DFT results

Formula & Symmetry & Method & Strongest infrared line [cm-1] & Strongest infrared line's intensity [km/mol] & Total infrared intensity [km/mol] & Highest polar longitudinal frequency [cm-1] & measured \\
\hline
SrGe$_{2}$O$_{5}$ & C2/c & DFT-r2SCAN & 719 & 926 & 5580 & 839 & - \\
Hg$_{2}$PO$_{3}$F & Ibam & DFT-r2SCAN & 1030 & 1270 & 4592 & 1171 & - \\
cinnabar HgTe & - & r2SCAN+rVV10 and r2SCAN & 66 & 64.3 & 257 & 176 & HgTe (zincblende, F-43m): zone-centre LO phonon 137 cm⁻¹ (77 K) \\
PtTiO$_{4}$ & I4$_{1}$md & DFT-r2SCAN & 482 & 1905 & 8202 & 779 & - \\
Fe2P2O7 & P21/c & r2SCAN+U and HSE06 & 1060 & 1990 & 8817 & 1217 & - \\
Na2CdGe2S6 & Cc & DFT-r2SCAN & 338 & 314 & 2896 & 448 & - \\
LiHgPO4 & P-421m & DFT-r2SCAN & 959 & 1690 & 4539 & 1106 & - \\
RuSeS & Pmn2$_{1}$ & DFT-r2SCAN & 311 & 202 & 989 & 398 & - \\